{"formula": "CoRu3", "sg": "P-6m2", "xc": "r²SCAN", "unit cell volume (Z = 1) [Å³]": 51.76}
{"formula": "RbIrS2", "sg": "R-3m", "xc": "r²SCAN", "unit cell volume (hexagonal axes) [Å³]": 252.9, "number of formula units Z": 3}
{"formula": "L12 PdCu3", "xc": "r²SCAN", "unit cell volume (Z = 1) [Å³]": 49.77, "volume per atom [Å³]": 12.44}
{"formula": "Rb2ScInO4", "sg": "P-3m1", "xc": "r²SCAN", "unit cell volume [Å³]": 120.4, "number of formula units Z": 1}
{"formula": "Mg2TeS", "sg": "P-4m2", "xc": "PBEsol", "unit cell volume (4 atoms) [Å³]": 109.9}
{"formula": "PdAg", "sg": "Fd-3m", "xc": "vdW-DF3-opt2", "unit cell volume (Z = 16) [Å³]": 509.9}
{"formula": "Mg4SnGeO8", "sg": "F-43m", "xc": "PBEsol+D3(BJ)", "unit cell volume [Å³]": 590.9, "number of formula units Z": 4}
{"formula": "CaRuB", "sg": "P4/nmm", "xc": "PET-OMat-S (machine-learned potential)", "unit cell volume [Å³]": 131.1, "number of atoms in the cell": 6}
{"formula": "CsRbO2", "sg": "C2/c", "xc": "SevenNet-l3i5 (machine-learned potential)", "unit cell volume [Å³]": 397.8, "number of formula units Z": 4, "volume per atom [Å³]": 24.87}
{"formula": "VWO5", "sg": "Pmn2_1", "xc": "PBE", "unit cell volume [Å³]": 184.5, "number of formula units Z": 2}
{"formula": "strontium copper oxychloride", "sg": "I4/mmm", "xc": "LDA", "unit cell volume [Å³]": 231.6, "number of atoms in the cell": 14}
{"formula": "Al3BN2P2", "sg": "P3m1", "xc": "vdW-DF2", "unit cell volume [Å³]": 110.5, "number of formula units Z": 1, "volume per atom [Å³]": 13.82}
{"formula": "Cs3YAc2S6", "sg": "C2/m", "xc": "r2SCAN+rVV10", "unit cell volume (24 atoms) [Å³]": 781.9}
{"formula": "AlNbO4", "sg": "F-43m", "xc": "optB88-vdW", "unit cell volume [Å³]": 586.4, "number of formula units Z": 4}
{"formula": "ZrTaSn2S8", "sg": "C2/m", "xc": "PBEsol", "unit cell volume (Z = 2) [Å³]": 550.9, "volume per atom [Å³]": 22.95}
{"formula": "Fe4Co", "sg": "R-3m", "xc": "PBEsol", "remark": "doubtful", "unit cell volume (hexagonal axes, 15 atoms) [Å³]": 147.7}
{"formula": "Ba6NaCd2In3", "sg": "Immm", "xc": "r²SCAN", "unit cell volume [Å³]": 944.7, "number of formula units Z": 2, "volume per atom [Å³]": 39.36}
{"formula": "Ga3As2Sb", "sg": "P31m", "xc": "PBEsol", "unit cell volume (Z = 2) [Å³]": 294.6, "volume per atom [Å³]": 24.55}
{"formula": "K2ZnO2", "sg": "Ibam", "xc": "HSE06", "unit cell volume [Å³]": 338.8, "number of formula units Z": 4, "volume per atom [Å³]": 16.94}
{"formula": "Nb2MoWB2", "sg": "Pm", "xc": "PBEsol", "unit cell volume [Å³]": 75.98, "number of formula units Z": 1}
{"formula": "Ca2PdAu3In2", "sg": "P3m1", "xc": "LDA", "unit cell volume (Z = 1) [Å³]": 165.3}
{"formula": "NaCrSe2", "sg": "Fd-3m", "xc": "PBE", "unit cell volume (64 atoms) [Å³]": 1326, "volume per atom [Å³]": 20.72}
{"formula": "KNaIn2Br8", "sg": "I-4m2", "xc": "r2SCAN+rVV10", "unit cell volume (24 atoms) [Å³]": 894.5}
{"formula": "HfZr2NbO8", "sg": "P-4m2", "xc": "PBEsol", "unit cell volume (Z = 1) [Å³]": 129.7}